DFT results

According to HSEsol, BeGeN2 (No. 26) has a conventional cell volume of 71.84 Å³ and a number of atoms in the cell of 8.
According to r²SCAN+SOC, TaTi3Mo4 (Pmmm) has a conventional cell volume of 127.6 Å³ and a number of formula units Z of 1.
At the r2SCAN level, Yb3MnCo4Ni (Imma) shows a conventional cell volume of 555.1 Å³ and a number of formula units Z of 4.
According to PBEsol, Mg2LaCuP3 (No. 194) has a conventional cell volume (Z = 2) of 303.4 Å³.
At the r²SCAN+rVV10 level, NaLaPo2 (Fd-3m) shows a conventional cell volume of 2329 Å³ and a number of atoms in the cell of 64.
According to PET-OMat-S (machine-learned potential), Nb2VB3 (No. 139) has a conventional cell volume (Z = 2) of 139.4 Å³ and a volume per atom of 11.62 Å³.
According to LDA, Pb3In2S6 (P3m1) has a conventional cell volume (Z = 1) of 300.5 Å³ and a volume per atom of 27.32 Å³.
According to HISS, TiNb2WCo2 (No. 107) has a conventional cell volume of 350.2 Å³, a number of formula units Z of 4 and a volume per atom of 14.59 Å³.